First-principles data

Formula; Space group; Case; Theory; Single-atom sulfur binding energy in the host [eV]; V(host + one S atom) − V(host) [Å³]; ΔM_tot of the cell on adding one S atom [Bohr magnetons]
MgHg2Se2S; Cmc21; interstitial S; r²SCAN+rVV10; -0.81; 16.8; 0.00